Calculated properties

Compound	Symmetry	Theory	DOS at the Fermi level [per eV per atom]
La6Fe9Al4As	I4/mcm	r2SCAN meta-GGA	0.80
IrNi6W	No. 69	r2SCAN meta-GGA	0.88
Ba5AgAu4	P4/mmm	r2SCAN meta-GGA	0.87
PtSi	P63/mmc	r2SCAN meta-GGA	0.31
SnPt15Mg4	No. 123	r2SCAN meta-GGA	0.82
ZnCu3La3	No. 63	r2SCAN meta-GGA	0.91
NiBe	Pm-3m	r2SCAN meta-GGA	0.53
CmRhIr	No. 74	r2SCAN meta-GGA	0.49
Bi4MgBa2Li3	No. 115	r²SCAN+rVV10	0.081
Li2YIn	Fm-3m	r2SCAN meta-GGA	0.22
Zn7AgSr2	No. 115	r2SCAN meta-GGA	0.51
Ni7Ce2P4	No. 31	r2SCAN meta-GGA	0.87
CaYCo2Si4	Amm2	r2SCAN meta-GGA	0.51
GaCrFe2	No. 216	r2SCAN meta-GGA	0.80
GaIr2Ni5	No. 69	r2SCAN meta-GGA	1.03
LaPtSn3	Cmmm	r2SCAN meta-GGA	0.26
Nb3Er2Ge4	No. 62	r2SCAN meta-GGA	0.33
FeVSi	No. 38	r2SCAN meta-GGA	0.66
Sn2CuIr	No. 164	r2SCAN meta-GGA	0.42
Rh3La6Te	No. 11	r2SCAN meta-GGA	0.68
Mn2CrB6	No. 71	r2SCAN meta-GGA	0.11
Zn12Au7Ca2	No. 147	r2SCAN meta-GGA	0.31
Bi2AuSr4Sb2	No. 12	r²SCAN+rVV10	0.085
Cu2Zr2Si2AsP	No. 99	r2SCAN meta-GGA	0.15
IrMnGe2	No. 12	r2SCAN meta-GGA	0.39
GaMnNi2	No. 12	r2SCAN meta-GGA	0.33
MnNi4Ga	C2/m	r2SCAN meta-GGA	0.65
AuPt3B	No. 12	r2SCAN meta-GGA	0.31
NiTaSi	No. 62	r2SCAN meta-GGA	0.53
MgScY2N	No. 123	r2SCAN meta-GGA	0.58
Ti2Zn3Ga3	Pmmm	r2SCAN meta-GGA	0.29
AgPt2Pd3	No. 123	r2SCAN meta-GGA	1.18